{"compound": "Mo2LaO6", "space_group": "Pc", "method": "r2SCAN+U", "largest altermagnetic splitting [eV]": 0.06, "mean altermagnetic splitting [eV]": 0.011, "lead of the best altermagnetic order over the best other [meV per magnetic atom]": 4.6}